Formula  Symmetry  System  Method  Isomer shift against a source in SmPd3 (Gd) [mm/s]  Quadrupole coupling (Gd) [mm/s]  Field gradient Vzz (Gd) [×10²¹ V/m²]  Field gradient's asymmetry (Gd)
SrGdAgTe3  Cmcm  155Gd Mössbauer spectrum  r2SCAN+rVV10  0.58  1.66  3.76  0.63
GdAmV2O8  I-4m2  155Gd Mössbauer spectrum  DFT (r2SCAN)  0.61  1.93  4.38  0.03
Gd2SnH2  I4/mmm  155Gd Mössbauer spectrum  DFT (r2SCAN)  0.52  2.64  5.99  0.01
monoclinic Gd2Te4O11  C2/c  155Gd nuclear gamma resonance (NGR) spectrum  DFT (r2SCAN)  0.56  3.11  7.06  0.97